formula; symmetry; method; remark; magnetic moment [μB/formula unit]
MnCo2Al3; P-3m1; r2SCAN; -; 4.61
Na2PbNiO4; Pbcm; r2SCAN+U; -; 0.00
Ho2OsAl3; P63/mmc; r2SCAN; 4f moments left out; 0.00
Ta4MoOs3; Im-3m; PBE; -; 0.00
NaTi2O4; Imma; r2SCAN; the magnetic order is undecided; 0.73
CoCu; C2/m; PBE; another spin order may be lower; 1.61
parascandolaite (potassium trifluoromagnesate); -; HSE06; -; 0.00
KBiCuCl6; C2; r2SCAN+U+rVV10; -; 1.00